First-principles data

| compound | space group | theory | remark | total magnetic moment [μB/formula unit] |
|---|---|---|---|---|
| SmKO2 | R-3m | r2SCAN+rVV10 | 4f moments left out | 0.00 |
| Bi4NbTi4 | I4/m | DFT-r2SCAN | - | 1.84 |
| TaTi2Hf3N6 | P63/mmc | DFT-r2SCAN | - | 0.00 |
| Zr2InTl3O10 | Pmn21 | DFT-r2SCAN | - | 0.00 |
| LuCsGeO4 | Pna21 | r2SCANh | - | 0.00 |
| K2NiF4-type potassium tetrafluoromanganate(II) | - | DFT (LDA) | other calculations of this phase find no net moment | 5.00 |
| GeBr2Cl2 | F-43m | r2SCAN+rVV10 | - | 0.00 |
| B2 cobalt aluminide | - | DFT-PBE | - | 0.00 |